First-principles data

Compound & Space group & Method & Unit cell volume (Z = 4) [Å³] & Volume per atom [Å³] \\
\hline
Tl4BaS3 & I4/mcm & r2SCAN & 918.1 & 28.69 \\